- CoK5PoO2 (#123): r2SCAN+rVV10 avg. spin mag. moment per Co (own + induced) 2 Bohr magnetons
- Co2TbGe2 (#139): DFT-r2SCAN avg. spin mag. moment per Co (own + induced) 0.80 Bohr magnetons
- YFeW2O8 (P-1): DFT-r2SCAN avg. spin mag. moment per Fe (own + induced) 3.78 Bohr magnetons
- FrMgCoF6 (Imma): r2SCAN+U avg. spin mag. moment per Co (own + induced) 4 Bohr magnetons
- Fe2KRbCl8 (#12): r2SCAN+U+rVV10 avg. spin mag. moment per Fe (own + induced) 5 Bohr magnetons
- Mn2Ag3LiO6 (#12): r2SCAN+U avg. spin mag. moment per Mn (own + induced) 3 Bohr magnetons
- RhNiY6 (#26): DFT-r2SCAN avg. spin mag. moment per Ni (own + induced) 0.13 Bohr magnetons, avg. spin mag. moment per Rh (own + induced) 0.10 Bohr magnetons
- Mn2RaSb2 (#139): DFT-r2SCAN avg. spin mag. moment per Mn (own + induced) 4.61 Bohr magnetons
- RhCaBa2O6 (#225): DFT-r2SCAN avg. spin mag. moment per Rh (own + induced) 2.86 Bohr magnetons
- V2TiSe4 (#43): DFT-r2SCAN avg. spin mag. moment per V (own + induced) 2.7 Bohr magnetons
- KMnF3 (Pnma): r2SCAN+U avg. spin mag. moment per Mn (own + induced) 5 Bohr magnetons
- Mo3VGaS8 (#160): DFT-r2SCAN avg. spin mag. moment per V (own + induced) 2 Bohr magnetons
- Au2CoF8 (#12): DFT-r2SCAN avg. spin mag. moment per Co (own + induced) 3.62 Bohr magnetons
- LiEu2CN2Br3 (#227): r2SCAN+U avg. spin mag. moment per Eu (own + induced) 6.98 Bohr magnetons
- MnNiP2O7 (#5): r2SCAN+U avg. spin mag. moment per Ni (own + induced) 2 Bohr magnetons, avg. spin mag. moment per Mn (own + induced) 5 Bohr magnetons
- NbNiLaBaO6 (#1): r2SCAN+U avg. spin mag. moment per Ni (own + induced) 2 Bohr magnetons